## TmNi2Si2 in I4/mmm
DFT-r2SCAN results
unscreened plasma frequency: 5.11 eV
root mean square (RMS) electron velocity on the Fermi surface: 4.77 ×10⁵ m/s
bulk resistivity × electron mean free path: 9.99 ×10⁻¹⁶ Ω m²
ħω_p,min: 4.62 eV
maximum plasma energy ħω_p: 5.98 eV
product of bulk resistivity and mean free path (ρ0λ) along the optimal axis: 7.82 ×10⁻¹⁶ Ω m²

## orthorhombic NiPt6Sb in No. 69
DFT-r2SCAN results
unscreened plasma frequency: 4.34 eV
root mean square (RMS) electron velocity on the Fermi surface: 3.54 ×10⁵ m/s
bulk resistivity × electron mean free path: 11.3 ×10⁻¹⁶ Ω m²
ħω_p,min: 3.76 eV
maximum plasma energy ħω_p: 4.76 eV
product of bulk resistivity and mean free path (ρ0λ) along the optimal axis: 9.13 ×10⁻¹⁶ Ω m²

## tetragonal NbV4W5 in No. 123
DFT-r2SCAN results
unscreened plasma frequency: 6.90 eV
root mean square (RMS) electron velocity on the Fermi surface: 5.79 ×10⁵ m/s
bulk resistivity × electron mean free path: 6.90 ×10⁻¹⁶ Ω m²
ħω_p,min: 5.79 eV
maximum plasma energy ħω_p: 7.40 eV
product of bulk resistivity and mean free path (ρ0λ) along the optimal axis: 5.94 ×10⁻¹⁶ Ω m²

## HfMo2Ga2 in P4/mbm
DFT-r2SCAN results
unscreened plasma frequency: 2.17 eV
root mean square (RMS) electron velocity on the Fermi surface: 2.75 ×10⁵ m/s
bulk resistivity × electron mean free path: 31.2 ×10⁻¹⁶ Ω m²
ħω_p,min: 2.01 eV
maximum plasma energy ħω_p: 2.44 eV
product of bulk resistivity and mean free path (ρ0λ) along the optimal axis: 21.3 ×10⁻¹⁶ Ω m²

## Y3Fe8Co in R-3m
DFT-r2SCAN results
unscreened plasma frequency: 2.96 eV
root mean square (RMS) electron velocity on the Fermi surface: 3.43 ×10⁵ m/s
bulk resistivity × electron mean free path: 22.5 ×10⁻¹⁶ Ω m²
ħω_p,min: 2.23 eV
maximum plasma energy ħω_p: 3.27 eV
product of bulk resistivity and mean free path (ρ0λ) along the optimal axis: 19.0 ×10⁻¹⁶ Ω m²

## η-Mo4Co2C
DFT-r2SCAN results
unscreened plasma frequency: 2.72 eV
root mean square (RMS) electron velocity on the Fermi surface: 2.67 ×10⁵ m/s
bulk resistivity × electron mean free path: 19.8 ×10⁻¹⁶ Ω m²
transport spin polarization Pt: 62 %

## orthorhombic YNiSn2 in No. 63
DFT-r2SCAN results
unscreened plasma frequency: 4.09 eV
root mean square (RMS) electron velocity on the Fermi surface: 5.91 ×10⁵ m/s
bulk resistivity × electron mean free path: 18.8 ×10⁻¹⁶ Ω m²
ħω_p,min: 3.36 eV
maximum plasma energy ħω_p: 4.45 eV
product of bulk resistivity and mean free path (ρ0λ) along the optimal axis: 16.0 ×10⁻¹⁶ Ω m²

## YNi3Ge2 in C2/m
DFT-r2SCAN results
unscreened plasma frequency: 2.69 eV
root mean square (RMS) electron velocity on the Fermi surface: 2.93 ×10⁵ m/s
bulk resistivity × electron mean free path: 21.4 ×10⁻¹⁶ Ω m²
ħω_p,min: 2.38 eV
maximum plasma energy ħω_p: 3.03 eV
product of bulk resistivity and mean free path (ρ0λ) along the optimal axis: 16.6 ×10⁻¹⁶ Ω m²

## In6GaBi2 in C2/m
r2SCAN+rVV10 results
unscreened plasma frequency: 6.02 eV
root mean square (RMS) electron velocity on the Fermi surface: 9.06 ×10⁵ m/s
bulk resistivity × electron mean free path: 13.4 ×10⁻¹⁶ Ω m²
ħω_p,min: 5.16 eV
maximum plasma energy ħω_p: 6.48 eV
product of bulk resistivity and mean free path (ρ0λ) along the optimal axis: 11.6 ×10⁻¹⁶ Ω m²

## Ba6AsTe2Cl3 in C2/m
r2SCAN+rVV10 results
unscreened plasma frequency: 2.90 eV
root mean square (RMS) electron velocity on the Fermi surface: 5.66 ×10⁵ m/s
bulk resistivity × electron mean free path: 34.0 ×10⁻¹⁶ Ω m²
ħω_p,min: 2.80 eV
maximum plasma energy ħω_p: 2.95 eV
product of bulk resistivity and mean free path (ρ0λ) along the optimal axis: 32.3 ×10⁻¹⁶ Ω m²

## orthorhombic Ta4W3Ir in No. 47
DFT-r2SCAN results
unscreened plasma frequency: 5.14 eV
root mean square (RMS) electron velocity on the Fermi surface: 5.63 ×10⁵ m/s
bulk resistivity × electron mean free path: 11.5 ×10⁻¹⁶ Ω m²
ħω_p,min: 4.84 eV
maximum plasma energy ħω_p: 5.48 eV
product of bulk resistivity and mean free path (ρ0λ) along the optimal axis: 9.90 ×10⁻¹⁶ Ω m²

## tetragonal CrRh5Zn2 in No. 139
DFT-r2SCAN results
unscreened plasma frequency: 4.40 eV
root mean square (RMS) electron velocity on the Fermi surface: 3.97 ×10⁵ m/s
bulk resistivity × electron mean free path: 11.0 ×10⁻¹⁶ Ω m²
ħω_p,min: 3.86 eV
maximum plasma energy ħω_p: 4.64 eV
product of bulk resistivity and mean free path (ρ0λ) along the optimal axis: 10.2 ×10⁻¹⁶ Ω m²

## orthorhombic La5Bi4Te in No. 71
r2SCAN+rVV10 results
unscreened plasma frequency: 2.62 eV
root mean square (RMS) electron velocity on the Fermi surface: 5.71 ×10⁵ m/s
bulk resistivity × electron mean free path: 42.5 ×10⁻¹⁶ Ω m²
ħω_p,min: 2.47 eV
maximum plasma energy ħω_p: 2.73 eV
product of bulk resistivity and mean free path (ρ0λ) along the optimal axis: 39.4 ×10⁻¹⁶ Ω m²

## tetragonal Ni9GaSn2 in No. 123
DFT-r2SCAN results
unscreened plasma frequency: 1.84 eV
root mean square (RMS) electron velocity on the Fermi surface: 1.78 ×10⁵ m/s
bulk resistivity × electron mean free path: 30.6 ×10⁻¹⁶ Ω m²
ħω_p,min: 1.41 eV
maximum plasma energy ħω_p: 2.02 eV
product of bulk resistivity and mean free path (ρ0λ) along the optimal axis: 25.0 ×10⁻¹⁶ Ω m²

## hexagonal Ca2Zn2I in No. 194
r2SCAN+rVV10 results
unscreened plasma frequency: 3.62 eV
root mean square (RMS) electron velocity on the Fermi surface: 5.50 ×10⁵ m/s
bulk resistivity × electron mean free path: 23.5 ×10⁻¹⁶ Ω m²
ħω_p,min: 0.72 eV
maximum plasma energy ħω_p: 4.41 eV
product of bulk resistivity and mean free path (ρ0λ) along the optimal axis: 16.2 ×10⁻¹⁶ Ω m²

## orthorhombic MoNiIr in No. 44
DFT-r2SCAN results
unscreened plasma frequency: 5.65 eV
root mean square (RMS) electron velocity on the Fermi surface: 4.86 ×10⁵ m/s
bulk resistivity × electron mean free path: 7.89 ×10⁻¹⁶ Ω m²
ħω_p,min: 3.74 eV
maximum plasma energy ħω_p: 7.40 eV
product of bulk resistivity and mean free path (ρ0λ) along the optimal axis: 4.66 ×10⁻¹⁶ Ω m²

## tetragonal Ti3PtN in No. 140
DFT-r2SCAN results
unscreened plasma frequency: 2.48 eV
root mean square (RMS) electron velocity on the Fermi surface: 2.73 ×10⁵ m/s
bulk resistivity × electron mean free path: 24.9 ×10⁻¹⁶ Ω m²
ħω_p,min: 1.88 eV
maximum plasma energy ħω_p: 3.38 eV
product of bulk resistivity and mean free path (ρ0λ) along the optimal axis: 16.1 ×10⁻¹⁶ Ω m²

## rhombohedral Ba2Pd6AuB in No. 166
DFT-r2SCAN results
unscreened plasma frequency: 2.68 eV
root mean square (RMS) electron velocity on the Fermi surface: 5.21 ×10⁵ m/s
bulk resistivity × electron mean free path: 37.6 ×10⁻¹⁶ Ω m²
ħω_p,min: 2.64 eV
maximum plasma energy ħω_p: 2.78 eV
product of bulk resistivity and mean free path (ρ0λ) along the optimal axis: 33.0 ×10⁻¹⁶ Ω m²

## tetragonal La2MgPd4Ge3 in No. 115
DFT-r2SCAN results
unscreened plasma frequency: 3.57 eV
root mean square (RMS) electron velocity on the Fermi surface: 4.74 ×10⁵ m/s
bulk resistivity × electron mean free path: 19.3 ×10⁻¹⁶ Ω m²
ħω_p,min: 2.32 eV
maximum plasma energy ħω_p: 4.05 eV
product of bulk resistivity and mean free path (ρ0λ) along the optimal axis: 15.1 ×10⁻¹⁶ Ω m²

## tetragonal Sr2ScPt4Si3 in No. 115
DFT-r2SCAN results
unscreened plasma frequency: 3.68 eV
root mean square (RMS) electron velocity on the Fermi surface: 5.04 ×10⁵ m/s
bulk resistivity × electron mean free path: 18.9 ×10⁻¹⁶ Ω m²
ħω_p,min: 2.39 eV
maximum plasma energy ħω_p: 4.18 eV
product of bulk resistivity and mean free path (ρ0λ) along the optimal axis: 14.8 ×10⁻¹⁶ Ω m²

## cubic Ta3Al2N in No. 213
DFT-r2SCAN results
unscreened plasma frequency: 1.98 eV
root mean square (RMS) electron velocity on the Fermi surface: 2.84 ×10⁵ m/s
bulk resistivity × electron mean free path: 39.2 ×10⁻¹⁶ Ω m²

## monoclinic HfZr2Fe in No. 12
DFT-r2SCAN results
unscreened plasma frequency: 2.22 eV
root mean square (RMS) electron velocity on the Fermi surface: 2.12 ×10⁵ m/s
bulk resistivity × electron mean free path: 22.8 ×10⁻¹⁶ Ω m²
ħω_p,min: 1.36 eV
maximum plasma energy ħω_p: 3.23 eV
product of bulk resistivity and mean free path (ρ0λ) along the optimal axis: 11.6 ×10⁻¹⁶ Ω m²

## tetragonal Pt2RhSn in No. 123
DFT-r2SCAN results
unscreened plasma frequency: 3.35 eV
root mean square (RMS) electron velocity on the Fermi surface: 3.21 ×10⁵ m/s
bulk resistivity × electron mean free path: 14.9 ×10⁻¹⁶ Ω m²
ħω_p,min: 3.20 eV
maximum plasma energy ħω_p: 3.63 eV
product of bulk resistivity and mean free path (ρ0λ) along the optimal axis: 12.8 ×10⁻¹⁶ Ω m²

## rhombohedral LaMgAu4Ga2 in No. 166
DFT-r2SCAN results
unscreened plasma frequency: 5.24 eV
root mean square (RMS) electron velocity on the Fermi surface: 7.73 ×10⁵ m/s
bulk resistivity × electron mean free path: 14.6 ×10⁻¹⁶ Ω m²
ħω_p,min: 3.51 eV
maximum plasma energy ħω_p: 5.92 eV
product of bulk resistivity and mean free path (ρ0λ) along the optimal axis: 11.9 ×10⁻¹⁶ Ω m²

## tetragonal Ag3Au4Sn in No. 139
DFT-r2SCAN results
unscreened plasma frequency: 6.62 eV
root mean square (RMS) electron velocity on the Fermi surface: 11.0 ×10⁵ m/s
bulk resistivity × electron mean free path: 13.1 ×10⁻¹⁶ Ω m²
ħω_p,min: 5.45 eV
maximum plasma energy ħω_p: 7.14 eV
product of bulk resistivity and mean free path (ρ0λ) along the optimal axis: 11.3 ×10⁻¹⁶ Ω m²

## Ca8IrPt2 in Cm
DFT-r2SCAN results
unscreened plasma frequency: 2.01 eV
root mean square (RMS) electron velocity on the Fermi surface: 3.27 ×10⁵ m/s
bulk resistivity × electron mean free path: 41.9 ×10⁻¹⁶ Ω m²
ħω_p,min: 1.76 eV
maximum plasma energy ħω_p: 2.33 eV
product of bulk resistivity and mean free path (ρ0λ) along the optimal axis: 31.6 ×10⁻¹⁶ Ω m²

## orthorhombic Y4GeSiC in No. 63
DFT-r2SCAN results
unscreened plasma frequency: 1.37 eV
root mean square (RMS) electron velocity on the Fermi surface: 4.87 ×10⁵ m/s
bulk resistivity × electron mean free path: 136 ×10⁻¹⁶ Ω m²
ħω_p,min: 1.35 eV
maximum plasma energy ħω_p: 1.40 eV
product of bulk resistivity and mean free path (ρ0λ) along the optimal axis: 132 ×10⁻¹⁶ Ω m²

## orthorhombic HfFe2Al10 in No. 63
DFT-r2SCAN results
unscreened plasma frequency: 1.79 eV
root mean square (RMS) electron velocity on the Fermi surface: 2.81 ×10⁵ m/s
bulk resistivity × electron mean free path: 46.8 ×10⁻¹⁶ Ω m²
ħω_p,min: 1.72 eV
maximum plasma energy ħω_p: 1.85 eV
product of bulk resistivity and mean free path (ρ0λ) along the optimal axis: 45.1 ×10⁻¹⁶ Ω m²

## monoclinic Cu5Au2Zn2 in No. 5
DFT-r2SCAN results
unscreened plasma frequency: 6.91 eV
root mean square (RMS) electron velocity on the Fermi surface: 9.64 ×10⁵ m/s
bulk resistivity × electron mean free path: 10.3 ×10⁻¹⁶ Ω m²
ħω_p,min: 6.46 eV
maximum plasma energy ħω_p: 7.16 eV
product of bulk resistivity and mean free path (ρ0λ) along the optimal axis: 9.65 ×10⁻¹⁶ Ω m²

## orthorhombic Y2Pt8B in No. 38
DFT-r2SCAN results
unscreened plasma frequency: 3.78 eV
root mean square (RMS) electron velocity on the Fermi surface: 4.79 ×10⁵ m/s
bulk resistivity × electron mean free path: 17.6 ×10⁻¹⁶ Ω m²
ħω_p,min: 2.77 eV
maximum plasma energy ħω_p: 4.88 eV
product of bulk resistivity and mean free path (ρ0λ) along the optimal axis: 11.1 ×10⁻¹⁶ Ω m²

## monoclinic BaPtSi4 in No. 12
DFT-r2SCAN results
unscreened plasma frequency: 2.56 eV
root mean square (RMS) electron velocity on the Fermi surface: 5.44 ×10⁵ m/s
bulk resistivity × electron mean free path: 43.7 ×10⁻¹⁶ Ω m²
ħω_p,min: 1.84 eV
maximum plasma energy ħω_p: 2.89 eV
product of bulk resistivity and mean free path (ρ0λ) along the optimal axis: 35.1 ×10⁻¹⁶ Ω m²

## tetragonal NiPd2Zn5 in No. 139
DFT-r2SCAN results
unscreened plasma frequency: 7.01 eV
root mean square (RMS) electron velocity on the Fermi surface: 8.34 ×10⁵ m/s
bulk resistivity × electron mean free path: 8.59 ×10⁻¹⁶ Ω m²
ħω_p,min: 6.51 eV
maximum plasma energy ħω_p: 7.25 eV
product of bulk resistivity and mean free path (ρ0λ) along the optimal axis: 8.10 ×10⁻¹⁶ Ω m²